First-principles data

Formula; Space group; Case; Theory; Remark; Result
zinc-blende indium phosphide; -; indium vacancy defect; DFT (r2SCAN); v_In can rearrange into a lower defect; "(-/2-) CTL above the VBM 0.45 eV; (2-/3-) CTL above the VBM 0.70 eV"
Ag7O8(NO3); Fmm2, No. 42; -; DFT (r2SCAN); -; "Ag 4d projected DOS at the Fermi level (states/eV per Ag atom) 0.43; N 2p projected DOS at the Fermi level (states/eV per N atom) 0.006; O 2p projected DOS at the Fermi level (states/eV per O atom) 0.37"
CrMnFeGe; F-43m, No. 216; -; DFT (r2SCAN); -; "modulus of rigidity 64.2 GPa; modulus of elasticity 166 GPa; Poisson's coefficient ν 0.30; density ρ 7.74 g/cc; bulk modulus of elasticity 136 GPa; universal anisotropy 3.7"
LiSnS2; R-3m, No. 166; -; DFT (r2SCAN); -; bulk modulus 51 GPa